With DFT (r2SCAN), we obtain for diamond-cubic germanium a unit cell volume of 182.8 Å³, a number of atoms in the cell of 8 and a volume per atom of 22.85 Å³.
Calculations on alpha-gold monoselenide (space group C2/m) with PBE+D3(BJ) yield a unit cell volume of 368.4 Å³, a number of atoms in the cell of 16 and a volume per atom of 23.03 Å³.
With DFT-PBEsol, we obtain for CoNiAl (space group I4mm) a volume of the conventional unit cell of 66.86 Å³ and a number of formula units Z of 2.
With r2SCAN+rVV10, we obtain for Bi4Ti3La (space group Fmmm) a unit cell volume of 1555 Å³, a number of formula units Z of 8 and a volume per atom of 24.29 Å³.
With hybrid DFT (HSE06), we obtain for HfPdAuIn (space group Imm2) a volume of the conventional unit cell of 146.8 Å³ and a number of atoms in the cell of 8.
Calculations on NiPt3Co4 (space group Immm) with MACE-MPA-0 (machine-learned potential) yield a unit cell volume (16 atoms) of 206.8 Å³ and a volume per atom of 12.93 Å³.
With DFT (r2SCAN), we obtain for Au2Sr2Ba (space group P4/mbm) a volume of the unit cell of 336.3 Å³ and a number of atoms in the cell of 10.
With DFT (r2SCAN), we obtain for CaPd3Rh4O12 (space group Im-3) a volume of the unit cell (40 atoms) of 425.2 Å³.
With r2SCAN0, we obtain for HeCs2SiF6 (space group Fm-3m) a cell volume V of 700.8 Å³ and a number of atoms in the cell of 40.
With DFT (r2SCAN), we obtain for HgMo3Ti3 (space group P4/nmm) a volume of the unit cell of 231.6 Å³ and a number of atoms in the cell of 14.
With SevenNet-l3i5 (machine-learned potential), we obtain for NiCo4Mn3 (space group Amm2) a unit cell volume (Z = 2) of 168.7 Å³ and a volume per atom of 10.54 Å³.
Calculations on Al3PAs2 (space group Imm2) with GFN1-xTB (tight binding) yield a unit cell volume of 258.0 Å³, a number of atoms in the cell of 12 and a volume per atom of 21.50 Å³.